First-principles data

r2SCAN meta-GGA gives La<sub>2</sub>Pd<sub>4</sub>GaSb<sub>3</sub> [P-4m2] a volume per atom of 22.0 A^3/atom. PET-OMat-S (machine-learned potential) gives Nb6FeAl2 [P-62m] a volume per atom of 17.1 A^3/atom.